First-principles data

Compound	Symmetry	Method	Unit cell volume (hexagonal axes) [Å³]	Number of formula units Z
CaNi4O8	#166	r²SCAN	462.5	3